YAu2Al2 (space group I4/mmm) by HSE06 → volume of the unit cell 197.6 Å³, number of formula units Z 2
neodymium phosphide (space group Fm-3m) by PET-OMat-S (machine-learned potential) → volume of the unit cell (8 atoms) 204.8 Å³, volume per atom 25.60 Å³